First-principles data

cubic calcium fluoride (space group Fm-3m) was studied in AFQMC, where its conventional cell volume equals 162.0 Å³ and its number of formula units Z equals 4.
Within r2SCAN+D3(BJ)-ATM, ZnAl2O4 spinel (space group Fd-3m) is found to have a cell volume V of 524.1 Å³ and a number of atoms in the cell of 56.
rhombohedral CsBrI<sub>2</sub> (space group R-3m) was studied in OFR2, where its cell volume (hexagonal axes) equals 515.3 Å³ and its number of formula units Z equals 3.
Within GGA-PBEsol, monoclinic VTaO<sub>4</sub> (space group P2<sub>1</sub>/c) is found to have a unit-cell volume (12 atoms) of 130.8 Å³ and a volume per atom of 10.90 Å³.
monoclinic Co<sub>5</sub>V (space group C2/m) was studied in SevenNet-0 (machine-learned potential), where its unit cell volume (12 atoms) equals 130.1 Å³ and its volume per atom equals 10.84 Å³.
Within GGA-PBEsol, orthorhombic Ni<sub>4</sub>Co<sub>5</sub>WMo<sub>2</sub> (space group Pmm2) is found to have a cell volume (Z = 1) of 135.5 Å³.
Within r2SCAN+U+rVV10, rhombohedral FeC<sub>4</sub>O<sub>4</sub>·2H<sub>2</sub>O (space group R-3) is found to have a conventional cell volume (hexagonal axes) of 1638 Å³ and a number of atoms in the cell of 135.
monoclinic Tm<sub>2</sub>PmCs<sub>3</sub>S<sub>6</sub> (space group C2/m) was studied in r2SCAN+rVV10, where its volume of the unit cell (24 atoms) equals 685.4 Å³ and its volume per atom equals 28.56 Å³.
Within MACE-MPA-0 (machine-learned potential), monoclinic HgZnCuBSe<sub>4</sub> (space group C2) is found to have a unit cell volume of 350.0 Å³, a number of formula units Z of 2 and a volume per atom of 21.87 Å³.
Within r2SCAN+D3(BJ), tetragonal In<sub>2</sub>CaSe<sub>4</sub> (space group I422) is found to have a unit-cell volume (14 atoms) of 381.3 Å³.
Within PBEsol+D3, HgIn2S4 (space group I-4) is found to have a volume of the conventional unit cell (Z = 2) of 339.0 Å³ and a volume per atom of 24.21 Å³.
Within optB86b-vdW, orthorhombic MoI<sub>2</sub>F<sub>6</sub> (space group Cmmm) is found to have a unit cell volume of 366.7 Å³ and a number of formula units Z of 2.